HSE predicts that Mg$_{2}$SSe$_{2}$Zn (space group Cmc2$_{1}$, orthorhombic) has a net magnetic moment of 0.00 μB per formula unit.
r2SCAN+rVV10 predicts that MgCd2BeTe4 (space group I-4) has a total spin moment of 0.00 μB/formula unit.
r²SCAN predicts that B$_{2}$LiNi$_{3}$ (space group P6$_{2}$22, hexagonal) has a net magnetic moment of 0.00 μB/formula unit.
r2SCAN+U gives Ba$_{2}$Co$_{2}$O$_{5}$ (space group Ima2, orthorhombic) a net moment per formula unit of 1.03 μB.
HSEsol predicts that FMg$_{8}$Sb$_{15}$Sn$_{8}$ (space group C2, monoclinic) has a total spin moment per formula unit of 0.00 μB.
r²SCAN gives BCCr$_{3}$ (space group Cmcm, orthorhombic) a total spin moment of 0.00 μB/formula unit.
mBEEF gives AgCo$_{2}$Ti (space group P4/mmm, tetragonal) (remark: doubtful: it relaxed to a cell whose proportions differ from the given one's by over 8%; another spin order may be lower) a net magnetic moment per f.u. of 1.63 μ_B.
r2SCAN+U predicts that MoO$_{6}$Zn$_{3}$ (space group R3, rhombohedral) has a net moment of 0.00 μB/formula unit.
r²SCAN predicts that Mn$_{3}$P$_{2}$Zn (space group P$\bar{4}$m2, tetragonal) has a total spin moment of 3.21 μB/formula unit.
HSE06+D3 predicts that defect chalcopyrite CdIn2Te4 (space group I-4) has a total spin moment per formula unit of 0.00 μB.
rev-vdW-DF2 gives AsNS2F6 (space group C2/m) a magnetic moment of 0.00 μB/formula unit.
WC gives FeSn2 (space group I4/mcm) (remark: not the ground state) a total magnetic moment per formula unit of 1.45 μB.